Computed values

According to r2SCAN+U, monoclinic CaCrF$_{5}$ [C2/c, #15] (temperature: 300) (remark: without scattering by spins) has a lattice thermal conductivity along the most conductive direction at 300 K (BTE, r2SCAN+U) of 3.50 W/mK, a r2SCAN+U BTE mean phonon thermal conductivity at 300 K neglecting phonon-isotope scattering of 2.83 W/mK, a κ$_{ph}$,a (300 K, r2SCAN+U BTE) of 3.47 W/mK, a lattice thermal conductivity along the b axis at 300 K (BTE, r2SCAN+U) of 1.88 W/mK and a κ$_{L}$ along c at 300 K (r2SCAN+U, phonon BTE) of 3.11 W/mK.